Simulation summary

Crystal; Space group; Theory; Elastic shear modulus [GPa]; Young's modulus E [GPa]; ν; Density [g/cm^3]; Bulk modulus [GPa]; Universal anisotropy index A^U
cubic AuRh2Se4; Fd-3m; r2SCAN; 20.6; 57.8; 0.41; 8.17; 103; 0.01